Simulation summary

When Br5 Ce1 Cs1 Li1 in C2/c is calculated with r2SCAN+U, the energy above hull is 42 meV/atom and the density is 3.54 g/cm³. When Cd1 Hg1 Se3 Zn1 in Imm2 is calculated with DFT (r2SCAN), the lowest optical phonon at the zone centre (negative if imaginary) is 24.36 cm⁻¹. When interstitial H in Ag2CdSnS4 in Pc (in the growth that favours it most) is calculated with r2SCAN+rVV10 with HSE06 band edges, the formation energy with Fermi level in mid gap is 1.04 eV. We ran HSE06 + spin-orbit coupling on electrons in the conduction band of hexacelsian (BaAl<sub>2</sub>Si<sub>2</sub>O<sub>8</sub>) in P-3 and found that its Seebeck coefficient at 900 K (doping 1e+18 per cm³) is -544 μV/K, its Seebeck coefficient at 900 K (doping 1e+19 per cm³) is -347 μV/K and its Seebeck coefficient at 900 K (doping 1e+20 per cm³) is -163 μV/K.